DFT results

With DFT-PBEsol, we obtain for Cu3AgZn2Si2Te8 in C2 ((010) biaxial strain, ε = -0.5%) a volume per atom of 26.7 Å³ per atom.
With DFT (r2SCAN), we obtain for LaRu3Ga2 in P6/mmm a mean combined spin moment of each Ru atom and the polarization it induces of 0.78 μ_B.
Calculations on the point defect Br_{S} in Co3InSnS2 in R-3m (optimal growth conditions for forming the defect) with r²SCAN with HSE06 band edges yield a formation energy E_f of the defect with charge +1 for a Fermi level at the top of the valence band of 1.24 eV and a formation energy E_f of the defect with charge 0 for a Fermi level at the top of the valence band of 1.95 eV.
With r²SCAN+rVV10, we obtain for AuGaSe2 in P42/m a calculated electronic band gap of 2.15 eV.
Calculations on AgNi(O2)2 in P-1 with r²SCAN+U yield a formation enthalpy of -0.35 eV per atom.
Calculations on AlRhF6 in R-3 (-1.5% uniaxial strain along [1-100]) with DFT-PBEsol yield a lowest zone-centre optic mode frequency (negative when imaginary) of 161.8 cm^-1, an ε_∞ (isotropic average) of 2.965 and a mean long-wavelength refractive index of 1.722.
With r²SCAN and r²SCAN+rVV10, we obtain for CuMgInTe3 in Cm (remark: signs depend on the cell's orientation) an optical-phonon contribution to the Pockels tensor element r23 of -0.66 pm/V, an optical-phonon contribution to the Pockels tensor element r42 of -0.66 pm/V, an optical-phonon contribution to the Pockels tensor element r11 of 0.04 pm/V, an optical-phonon contribution to the Pockels tensor element r21 of 0.23 pm/V, an optical-phonon contribution to the Pockels tensor element r62 of 0.24 pm/V and an optical-phonon contribution to the Pockels tensor element r31 of 0.85 pm/V.
With DFT-PBEsol, we obtain for NaInMoF6 in P312 a magnetic moment per atom of 0.22 Bohr magnetons per atom.
With r²SCAN+rVV10 with HSE06 band edges, we obtain for Si(100) deposited on FeS2(100) a VBO (film − the substrate) of 1.20 eV and a CBO (film − the substrate) of 0.07 eV.
With DFT (r2SCAN), we obtain for RbMgInO3 in Cmcm a number of electrons in occupied 2p states per O atom of 5.2 and a VBM-referenced center of mass of the occupied O 2p partial DOS of -1.62 eV.
Calculations on the point defect Ga_{Zn} in Ag3ZnIn3 in P63/mmc (1 of 4 replaced) with hybrid DFT (HSE06) yield a density of states N(E) averaged over approximately E_F ± 0.4 eV of 0.290 states/eV per atom.
With hybrid DFT (HSE06), we obtain for AlInGaBAs4 in Pm (remark: without LO-TO splitting) a highest-frequency Γ mode without LO–TO splitting of 584 cm^-1.
Calculations on hafnium aluminum oxynitride glass (Hf0.52Al0.48O0.704N0.704) with r²SCAN+rVV10 (remark: a learned potential made the glass) yield a harmonic vibrational heat capacity per unit mass at 500 K of 0.408 J/g·K and a harmonic vibrational heat capacity per unit mass at 600 K of 0.426 J/g·K.
Calculations on YbAuSb in P63mc with DFT (r2SCAN) yield a Drude plasma frequency of 1.28 eV, an rms electron group velocity at E_F of 3.24 ×10⁵ m/s, an electrical resistivity times electron MFP of 105 ×10⁻¹⁶ Ω m², a smallest principal plasma frequency of 0.90 eV, a maximum plasma energy ħω_p of 1.44 eV and a ρλ product along the best axis of 86.4 ×10⁻¹⁶ Ω m².
Calculations on KTiS2 in R3m with DFT (r2SCAN) yield a B/G of 1.58, a speed of longitudinal sound waves of 6.00 km s⁻¹, a transverse speed of sound of 3.51 km s⁻¹, an average sound velocity of 3.90 km s⁻¹, a T_D of 420 K and a minimum phonon thermal conductivity of 0.95 W/mK.
Calculations on CdZn3Se4 in P-43m with r²SCAN+SOC yield an intrinsic conductivity normalised by the relaxation time τ at 900 K of 0.00066 ×10¹⁸ per Ω m s.